Calculated properties

monoclinic Hf5 Sr1 [P2/m] was studied in PBEsol, where its unit cell volume equals 144.2 Å³ and its number of formula units Z equals 1. Within OFR2, cubic Au1 Sb1 Sn1 [F4̄3m] is found to have a unit cell volume of 305.4 Å³, a number of atoms in the cell of 12 and a volume per atom of 25.45 Å³. IrF3 [R-3c] was studied in r2SCAN, where its unit cell volume (hexagonal axes) equals 290.1 Å³ and its number of atoms in the cell equals 24. LiPrO2 [P21/c] was studied in r2SCAN, where its unit cell volume (Z = 4) equals 203.4 Å³ and its volume per atom equals 12.71 Å³. NbPS [Immm] was studied in PBE, where its unit cell volume (Z = 4) equals 196.4 Å³. SnH3Cl [Cmc21] was studied in HSE06+D3, where its unit cell volume (20 atoms) equals 379.3 Å³. Within r2SCAN, WMoRuIr [Pmmm] is found to have a unit cell volume (4 atoms) of 58.92 Å³. Within MS-PBEl, In2Ag12AlGa [I4/mmm] is found to have a unit cell volume of 558.0 Å³ and a number of formula units Z of 2.